| formula | space group | functional | unit cell volume (hexagonal axes, Z = 3) [Å³] |
|---|---|---|---|
| NaSnS2 | R-3m | PBEsol | 259.9 |